Sc3NiZn2 [P4/mmm]; DFT (r2SCAN); magnitude of the Zn quadrupole coupling constant 0.283 MHz; highest-frequency Zn NQR line 0.085 MHz
SrCoIrB2 [I-4m2]; DFT (r2SCAN); Vzz(Sr) -9.46 ×10²¹ V/m²; asymmetry parameter η of the Sr EFG tensor 0.00; magnitude of the Sr quadrupole coupling constant 69.8 MHz; highest-frequency Sr NQR line 11.6 MHz
Pm-3n Nb3Te(111)/Fm-3m Cu(111) interface; r²SCAN+rVV10; work of interfacial separation 3.23 J/m^2; shortest distance across the interface 2.46 Å; ΔΦ (film relative to the substrate) -1.31 eV
scheelite-type strontium chromate; DFT (r2SCAN); E_f -2.5 eV per atom; vs expt.: SrCrO4 (monoclinic, P21/c): formation enthalpy -1435 kJ/mol
MgCd3O4 [P-43m], V_{Mg} center, at the defect's most favorable μ limit; r²SCAN with HSE06 band edges (remark: further charges may be stable); formation energy (charge +3, Fermi level at VBM) 2.40 eV; formation energy (charge +2, Fermi level at VBM) 2.82 eV; formation energy (charge +1, Fermi level at VBM) 3.71 eV; formation energy (charge 0, Fermi level at VBM) 4.94 eV; formation energy (charge -1, Fermi level at VBM) 6.41 eV; formation energy (charge -2, Fermi level at VBM) 7.17 eV
43.8ZrO2–26HfO2–26TiO2–4.2Ta2O5 glass (mol%); r²SCAN+rVV10 (remark: a learned potential made the glass); Cahill-Pohl lower limit to the thermal conductivity at 300 K 1.0 W/m-K; Cahill–Pohl κ_min(T → ∞) 1.1 W/m-K; longitudinal speed of sound 5.40 km s⁻¹; transverse sound velocity 2.84 km s⁻¹
Sc2NbRu3 [Cmmm]; DFT (r2SCAN) (remark: metallic, and in good metals electrons carry most of the heat); ratio of bulk to shear moduli (K/G) 2.02; P-wave velocity VP 6.05 km s⁻¹; S-wave velocity VS 3.31 km s⁻¹; mean sound velocity vm 3.69 km s⁻¹; Debye temperature 435 K; theoretical minimum κL 1.1 W/m-K
CuAu [C2/m]; DFT (r2SCAN); electronic DOS at the Fermi energy 0.25 per eV per atom
NbCr2 on AlGaAs2(001); DFT (r2SCAN); interfacial energy per unit area (γ_int) 0.83 J/m^2
CsTiF4 [P4/nmm], (001) face, a half-occupied layer of Cs termination above Cs, from the bulk band edges; r²SCAN+U; E_vac − E_VBM 2.7 eV
C10H4Bi2S2 [P2_1/c]; rVV10; density of states within about 0.4 eV of the Fermi energy 0.111 states/eV per atom
Ba3Ho2WO9 [P-3m1]; DFT (r2SCAN) (remark: 4f levels left out); energy above the ground-state hull 0.0 meV atom⁻¹; crystal density 7.70 g/cm³; formation energy with SOC -3.284 eV per atom